According to r2SCAN+rVV10, FeZr6Cl15 (space group Im-3m) has a hull distance of 16 meV/atom, a cohesive energy (E_coh) of 4.76 eV/atom and a crystal density of 3.58 g/cm³.

According to r2SCAN+U, monoclinic MnTiO₄ (space group P2₁/c, #14) has a hull distance of 18 meV/atom and a crystal density of 4.68 g/cm³.

At the DFT (r2SCAN) level, LiAgZrSe3 (space group P21/m) shows a hull distance of 49 meV/atom, a cohesive energy (E_coh) of 4.10 eV/atom and a crystal density of 5.32 g/cm³.

At the r2SCAN+U+rVV10 level, monoclinic KPbCoCl₅ (space group C2/c, #15) shows a hull distance of 69 meV/atom, a crystal density of 3.34 g/cm³ and a ΔEf with SOC of -1.386 eV/atom.